Computed values

1. trigonal lithium cerium bromide (Li2CeBr6) in P-31m: r²SCAN+rVV10 heat of formation -1.75 eV/atom
2. YSe in P63/mmc: DFT-r2SCAN calculated density 5.74 g/cc, energy above the lowest-energy combination of other phases 21 meV per atom, E_coh per atom 5.31 eV/atom, N(EF) 0.23 per eV per atom